Formula	Symmetry	Method	Result
Ge1 O3 Ti1	P4mm	GGA-PBE	cell volume 66.51 Å³; number of formula units Z 1
Ca2 O3 Sr1	Immm	rigid-ion Morse (force field)	unit-cell volume 190.4 Å³; number of atoms in the cell 12; volume per atom 15.86 Å³
C4 Cd3 N8 Zn1	R-3m	GGA-PBEsol	unit cell volume (hexagonal axes, 48 atoms) 596.2 Å³
Be3 Mg1 S1 Se3	Pm	r²SCAN+rVV10	cell volume 147.4 Å³; number of formula units Z 1
Na1 Nb1 S2	P-6m2	r²SCAN	unit-cell volume 71.63 Å³; number of atoms in the cell 4
Ag4 La1 Mg2	I4/mmm	HSE	unit cell volume (Z = 2) 297.2 Å³
Co2 Ni1 Si2 Ti1	P2_1/m	r²SCAN	cell volume 140.7 Å³; number of formula units Z 2
Al5 As1 N3 P1	Imm2	PET-OMAD-S (machine-learned potential)	unit-cell volume (20 atoms) 281.9 Å³